Simulation summary

ordered Sn₀.₅Ge₀.₅Pb₂ in P3m1, no. 156 by PET-OMAD-S (machine-learned potential) -> cell volume V 441.7 Å³, number of atoms in the cell 12, volume per atom 36.81 Å³
WMoS₂Se₂ in P3m1, no. 156 by GFN1-xTB (tight binding) (remark: doubtful: it relaxed to a cell whose proportions differ from the given one's by over 8%) -> cell volume V 217.8 Å³, number of formula units Z 2
selenium dioxide (SeO₂) in P2₁2₁2₁, no. 19 by rev-vdW-DF2 -> unit-cell volume (12 atoms) 173.9 Å³
TiRu₂Ge in P4/mmm, no. 123 by HSE06 -> cell volume (Z = 1) 54.52 Å³
PtDyGe₂ in Immm, no. 71 by r²SCAN -> unit cell volume (Z = 8) 615.0 Å³
GaLaBaO₄ in P2₁2₁2₁, no. 19 by r²SCAN -> volume of the unit cell (Z = 4) 430.1 Å³, volume per atom 15.36 Å³
Na₂Sb₄O₇ in C2/c, no. 15 by r²SCAN -> volume of the conventional unit cell 953.7 Å³, number of atoms in the cell 52
beta-lithium aluminide in Fd3̄m, no. 227 by r²SCAN -> volume of the conventional unit cell (16 atoms) 255.2 Å³